At the r²SCAN+rVV10 with HSE06 band edges level, the O_i defect in V2O5 (vanadium oxide) (space group C2/m, No. 12) (remark: further charges may be stable) shows a ZPL position for hole capture by a center of charge 0 of 1.73 eV.

At the r²SCAN+rVV10 level, a random alloy of Ge0.938Fe0.062Se2 (space group I-42d) shows an average Ge–Se nearest-neighbor distance of 2.37 Å and an average Fe–Se nearest-neighbor distance of 2.34 Å.

According to r2SCAN, SrCuGe (strontium copper germanide) (space group P-6m2, No. 187) has a density of states at the Fermi level of 0.59 per eV per atom.

According to r²SCAN with HSE06 band edges, the As_S defect in arsenopyrite-type RuSbS has a (0/-) level relative to the valence band maximum of 0.07 eV and a (0/-) level's depth below the conduction band minimum of 1.47 eV.

At the r2SCAN level, the Al_Si–B_Si center in 4H-SiC shows a pair binding energy (isolated defects minus complex) for Al_Si⁻ + B_Si⁻ ⇌ (Al_Si–B_Si)²⁻ of -0.47 eV.

According to r²SCAN+rVV10, NaClO2·3H2O (space group P-1, No. 2) has a ⟨V_Bader⟩(Na) of 8.1 Å^3, a ⟨V_Bader⟩(H) of 1.8 Å^3, a ⟨V_Bader⟩(Cl) of 21.3 Å^3 and a ⟨V_Bader⟩(O) of 17.8 Å^3.

According to r²SCAN+U, Ba2MnF6 (barium manganese fluoride) (space group I4/mmm, No. 139) has an effective mass of conduction electrons within the a–b plane of 0.60 m₀ and an electron effective mass along c of 0.63 m₀.

According to r2SCAN, Be2Sn2AsP3 (space group C2, No. 5) has a maximum phonon wavenumber of 581 cm-1, a zone-center wavenumber νLO of the highest longitudinal mode of 581 cm-1, a DOS-weighted average phonon frequency ωav of 288 cm-1, a TD derived from the average phonon frequency of 552 K, a largest phonon band gap of 119 cm-1 and a zero-point vibrational energy (ZPVE) of 53.5 meV atom⁻¹.

At the HSE06 level, Ca3Au2Bi (space group P-3m1) shows a computed electronic band gap of 0.00 eV.

According to r2SCAN, intermetallic CaAg2Zn4 (space group I4/mmm, No. 139) has a bare conduction-electron plasma energy Ep of 5.45 eV, a minimum unscreened plasma energy over polarizations of 5.18 eV, a first (lowest) plasmon energy of 10.73 eV, a −ε1/ε2 at 633 nm of 0.41, an absorptance averaged over the solar spectrum in the opaque limit of 32 % and a visible transmittance T_vis at a film thickness of 10 nm of 28 %.

According to r2SCAN, 4H-ZnS has an electron density-of-states effective mass of 0.20 m₀, a Nc at 300 K of 2.3e+18 cm⁻³, a gap to the next-higher conduction band of 0.88 eV, an effective hole mass of 1.1 m₀, a hole density-of-states effective mass of 1.8 m₀ and an effective density of states at the valence band edge at 300 K of 6e+19 cm⁻³. Experimentally, ZnS (phase not stated) has a hole mass of 0.59 m_e.

At the r2SCAN level, intermetallic CaLa3Rh8 (space group R3m, No. 160) shows a shear modulus μ of 46.2 GPa, an elastic modulus (E) of 125 GPa, a transverse contraction ratio of 0.35, a density of 9.60 g/cm³, a bulk modulus of elasticity of 142 GPa and a universal anisotropy of 0.43.

At the r2SCAN level, intermetallic Mg4Ag (space group I4/m, No. 87) shows a nearest-neighbour Mg–Ag distance of 2.84 Å.

According to r²SCAN shifted to the HSE06 gap, RaAuF6 (radium gold fluoride) (space group P-1, No. 2) has a n∞ of 1.79, an electronic dielectric constant of 3.19, a n(589 nm) of 1.87, a birefringence Δn at long wavelengths of 0.143, a Δn at 589 nm of 0.257 and a direct optical absorption onset E_onset at 1 μm⁻¹ of 2.66 eV.

According to r2SCAN, YMnSi (space group Pnma) has a density of 4.96 g/cm³.

At the r²SCAN with HSE06 band edges level, the Al_Si defect in Mg2GeSiN4 (space group Pmn21, No. 31) (growth conditions giving the lowest defect formation energy) (remark: further charges may be stable) shows a formation energy in the 0 charge state with the Fermi level at the valence band maximum of 1.42 eV and a formation energy in the -1 charge state with the Fermi level at the valence band maximum of 2.44 eV.

At the r²SCAN+rVV10 level, intermetallic Ca3Ni (space group Cmcm, No. 63) shows a density of states at the Fermi level of 0.53 per eV per atom.

According to r²SCAN with HSE06 band edges, the F_Se defect in marcasite-type FeSe2 (growth conditions giving the lowest defect formation energy) has a formation energy in the +1 charge state with the Fermi level at the valence band maximum of 1.90 eV, a formation energy in the 0 charge state with the Fermi level at the valence band maximum of 2.33 eV, a formation energy in the -1 charge state with the Fermi level at the valence band maximum of 3.25 eV, a formation energy in the -2 charge state with the Fermi level at the valence band maximum of 4.43 eV and a formation energy in the -3 charge state with the Fermi level at the valence band maximum of 6.66 eV.

According to r2SCAN, Ba4CuN3 (barium copper nitride) (space group P-6m2, No. 187) has a cell volume per atom of 26.9 Å³ per atom.

At the r2SCAN level, Sn-119 Mossbauer data on intermetallic Au4Ga3Sn (space group Pmm2, No. 25) shows an isomeric shift of Sn referred to CaSnO3 or SnO2 of 2.31 mm/s, a quadrupole splitting (QS) at the Sn site of 0.51 mm/s, a principal EFG component Vzz at the Sn site of -6.07 ×10²¹ V/m² and a ηQ(Sn) of 0.33.

According to r²SCAN+rVV10, Sr3Ca6Sn2GeS12 (space group P3m1, No. 156) has a cell volume per atom of 24.3 Å³ per atom.

According to r²SCAN with spin–orbit coupling, holes in Sc3GaO6 (scandium gallium oxide) (space group R-3, No. 148) has a S (300 K, doping 1e+18 cm⁻³) of 734 μV K⁻¹, a S (300 K, doping 1e+19 cm⁻³) of 536 μV K⁻¹, a S (300 K, doping 1e+20 cm⁻³) of 339 μV K⁻¹ and a S (300 K, doping 1e+21 cm⁻³) of 156 μV K⁻¹.

According to SevenNet-0 (machine-learned potential), intermetallic Ti4NiRh (space group P4/mmm, No. 123) has a frequency of the lowest Γ-point optical mode (negative values denote imaginary frequencies) of 72.04 cm-1.

At the r2SCAN level, spinel LiCrGeO4 (space group Imma, No. 74) shows a Λ at κ_cum/κL = 0.5 (r2SCAN phonon BTE, 300 K) of 134.5 nm and a relative weight of four-phonon processes in the scattering of heat-conducting phonons at 300 K (r2SCAN Boltzmann transport) of 2.0 %.

At the r2SCAN level, Sr4Ta2O9 (strontium tantalum oxide) (space group P-3c1, No. 165) shows a C11 of 201 GPa, a C12 of 112 GPa, a C13 of 54.1 GPa, a C33 of 149 GPa, a C44 of 34.2 GPa and a C14 of 9.4 GPa.

At the HSE06+D3(BJ) level, the Se_Mo⁰ defect (site 1 of 3) in NbMo3S4Se4 (space group Pmm2, No. 25) (24-atom supercell) shows a density of electronic states g(E) within roughly 0.4 eV on either side of the Fermi level of 0.331 states/eV per atom.

According to r²SCAN+rVV10, Tl3AsBr6 (space group P21/c, No. 14) has a formation enthalpy of -0.74 eV atom⁻¹.

According to r²SCAN+rVV10 and r²SCAN, Bi2MgF12 (bismuth magnesium fluoride) (space group P-1, No. 2) has a conduction-band Fröhlich electron–phonon coupling constant of 4.19, a binding energy of the electron polaron of 184 meV, a polaron effective mass m*p (electron) of 2.6 m₀, a Frohlich coupling strength for holes of 13.7 and an effective LO phonon energy ħω_LO of 41 meV.

According to r²SCAN+rVV10, K3TlLa4Se8 (potassium thallium lanthanum selenide) (space group R-3m, No. 166) has a shear modulus μ of 22 GPa and an elastic modulus (E) of 56 GPa.

According to r²SCAN+U, Li4Mn8Fe3GaO16 (space group P-4m2, No. 115) has a magnetisation with non-collinear order allowed of 0.22 T and a net magnetisation per magnetic atom with non-collinear spins allowed of 0.66 μ_B.

According to OFR2, intermetallic Mg2Sc2Ni (space group I4/mmm, No. 139) ((001) in-plane biaxial strain of +2%, no out-of-plane cell relaxation) has a computed electronic band gap of 0.00 eV.

At the MACE-MPA-0 (machine-learned potential) level, Hf4N3 (hafnium nitride) (space group R-3m, No. 166) (biaxially strained by -3% in the (0001) plane) shows a cell volume per atom of 12.8 Å³ per atom.